YCu2SiGe (No. 107) by DFT-PBEsol → unit-cell volume 158.6 Å³, number of atoms in the cell 10
BiPd2Te2 (No. 194) by DFT-r2SCAN → unit cell volume 245.5 Å³, number of formula units Z 2
La7TmNb24O72 (No. 8) by DFT-r2SCAN → unit-cell volume 2912 Å³, number of atoms in the cell 208, volume per atom 14.00 Å³
RbCuCd4As2 (R-3m) by DFT-PBE → volume of the conventional unit cell (hexagonal axes, Z = 3) 645.4 Å³, volume per atom 26.89 Å³
W3Sb (No. 223) by r2SCAN+rVV10 → conventional cell volume (Z = 2) 132.6 Å³
BaGaAlSe4 (P4/nbm) by DFT-r2SCAN → volume of the unit cell 410.3 Å³, number of formula units Z 2
Ni3Pt (No. 47) by DFT-r2SCAN → conventional cell volume (Z = 1) 47.64 Å³
SnHfSi2O8 (No. 12) by DFT-PBEsol → cell volume 241.0 Å³, number of formula units Z 2